Calculated properties

cation-ordered rock-salt trilithium niobate, lithium vacancy defect / r2SCAN with HSE06 band edges / FWHM at 300 K of the luminescence from electron capture by a centre of charge 0: 0.81 eV
MgAuAg3 (Cmcm) / MS-PBEl / density of states N(E) averaged over approximately EF ± 0.2 eV: 0.291 states/eV per atom